[MVS] Mo6CoRh (Pm-3): magnetic moment = 0.36 μB per atom
[DFT-PBEsol] HfOs2Ir2Ga3 (R3m): magnetic moment = 0.00 μB per atom
[DFT-r2SCAN] Np2Be4AlSi3 (P-4m2): magnetic moment = 0.83 μB per atom
[DFT (LDA)] Ru2FeAl (Fm-3m), under biaxial strain of -0.8% in the (110) plane (remark: not the ground state): magnetic moment = 0.70 μB per atom
[r2SCAN+U+rVV10] MnInO(AsO4) (C2/c): magnetic moment = 0.00 μB per atom
[DFT-r2SCAN] Mg4InGa7Te16 (P-4): magnetic moment = 0.00 μB per atom
[DFT-HSE06] MoWCoNi (P4/mmm), 2 + 2 superlattice: magnetic moment = 0.27 μB per atom
[DFT-HSE06] CrPt2In (P4/mmm) (remark: doubtful: the run may have ended in a false, metastable or unconverged electronic or spin state): magnetic moment = 0.02 μB per atom
[DFT-r2SCAN] CaPdGe3 (I4mm): magnetic moment = 0.00 μB per atom
[mTASK] HgMn3Se3Te (P3m1) (remark: not the ground state): magnetic moment = 1.88 μB per atom
[DFT-r2SCAN] WCoGe (P-62m), (10-10) surface, 20.7 Å film: magnetic moment = 0.52 μB per atom
[DFT-PBEsol] Ni7Mg (Fm-3m), under biaxial strain of +1% in the (001) plane (remark: doubtful): magnetic moment = 0.37 μB per atom
[r2SCAN+U] AgCoF5 (C2/c): magnetic moment = 0.00 μB per atom
[DFT-r2SCAN] GdGa2 (P6/mmm): magnetic moment = 0.00 μB per atom
[r2SCAN+rVV10] Sr3RhBi (C2/m): magnetic moment = 0.00 μB per atom
[DFT-r2SCAN] NpTi2O6 (C2/m): magnetic moment = 0.00 μB per atom